Cu2HfTe3 (C2/m), self-trapped hole polaron
functional: DFT (r2SCAN)
remark: no self-trapped carrier was found
trapping energy: 0.00 eV

Ca3B2N4 (Pnnm), self-trapped hole
functional: DFT (r2SCAN)
trapping energy: 0.13 eV
level above valence band: 0.88 eV
distortion energy: 0.75 eV

Y4N2S3 (Pnnm), self-trapped hole polaron
functional: DFT (r2SCAN)
trapping energy: 0.10 eV
level above valence band: 0.60 eV
distortion energy: 0.50 eV

C2H6O2 (P212121), self-trapped hole
functional: r2SCAN+rVV10
trapping energy: 1.12 eV
level above valence band: 2.93 eV
distortion energy: 1.81 eV
hopping barrier: 0.66 eV

TmOI (P4/nmm), self-trapped hole polaron
functional: r2SCAN+rVV10
trapping energy: 0.25 eV
level above valence band: 0.83 eV
distortion energy: 0.58 eV

Sr4Se3S (P4/mmm), self-trapped electron
functional: r2SCAN+rVV10
remark: no self-trapped carrier was found
trapping energy: 0.00 eV

K2ZrSi3O9 (P63/m), self-trapped hole
functional: DFT (r2SCAN)
trapping energy: 0.95 eV
level above valence band: 2.51 eV
distortion energy: 1.56 eV
hopping barrier: 0.43 eV

Li3NbO4 (I-43m), self-trapped hole polaron
functional: DFT (r2SCAN)
trapping energy: 0.74 eV
level above valence band: 1.85 eV
distortion energy: 1.11 eV
hopping barrier: 0.35 eV

K2HfH6 (P-62m), self-trapped hole polaron
functional: DFT (r2SCAN)
trapping energy: 0.85 eV
level above valence band: 2.96 eV
distortion energy: 2.11 eV
hopping barrier: 0.51 eV

RuIn3 (P42/mnm), self-trapped electron
functional: DFT (r2SCAN)
remark: no self-trapped carrier was found
trapping energy: 0.00 eV

Janus SnSeS (P3m1), self-trapped electron
functional: r2SCAN+rVV10
remark: no self-trapped carrier was found
trapping energy: 0.00 eV

In3AsP2 (Cc), self-trapped hole polaron
functional: r2SCAN+rVV10
remark: no self-trapped carrier was found
trapping energy: 0.00 eV